{"compound": "SnGe₂Si", "space_group": "R3m, no. 160", "method": "r2SCAN meta-GGA", "unit cell volume (hexagonal axes) [Å³]": 299.0, "number of formula units Z": 3}
{"compound": "ScBr₃", "space_group": "R3̄, no. 148", "method": "r²SCAN+rVV10", "unit cell volume (hexagonal axes) [Å³]": 718.1, "number of atoms in the cell": 24}
{"compound": "Nb₂Ru", "space_group": "P3̄m1, no. 164", "method": "HSE06 hybrid DFT", "unit cell volume (Z = 2) [Å³]": 96.68, "volume per atom [Å³]": 16.11}
{"compound": "MgCdO₂", "space_group": "R3m, no. 160", "method": "DFT-LDA", "unit cell volume (hexagonal axes) [Å³]": 160.7, "number of atoms in the cell": 12}
{"compound": "LaRuCo2", "space_group": "C2/m", "method": "r2SCAN meta-GGA", "unit cell volume [Å³]": 151.9, "number of formula units Z": 2}
{"compound": "PbBiSbTe₄", "space_group": "I4̄m2, no. 119", "method": "GFN1-xTB (tight binding)", "unit cell volume [Å³]": 436.7, "number of formula units Z": 2, "volume per atom [Å³]": 31.19}
{"compound": "TiNb₂N₃", "space_group": "P3̄m1, no. 164", "method": "SevenNet-l3i5 (machine-learned potential)", "unit cell volume [Å³]": 63.52, "number of atoms in the cell": 6, "volume per atom [Å³]": 10.59}
{"compound": "Ti₂WIn", "space_group": "P4/mmm, no. 123", "method": "r2SCAN meta-GGA", "unit cell volume (Z = 1) [Å³]": 69.60, "volume per atom [Å³]": 17.40}
{"compound": "Hg₄SSe₂Te", "space_group": "C2, no. 5", "method": "r2SCAN meta-GGA", "unit cell volume [Å³]": 963.4, "number of atoms in the cell": 32, "volume per atom [Å³]": 30.11}
{"compound": "Y₂Rh", "space_group": "Fm3̄m, no. 225", "method": "TM", "unit cell volume (Z = 4) [Å³]": 309.6}
{"compound": "SrTiO₃", "space_group": "P4mm, no. 99", "method": "SevenNet-0 (machine-learned potential)", "unit cell volume [Å³]": 61.80, "number of atoms in the cell": 5}
{"compound": "LiAlTe₂", "space_group": "I4̄2d, no. 122", "method": "MACE-MPA-0 (machine-learned potential)", "unit cell volume [Å³]": 488.0, "number of formula units Z": 4}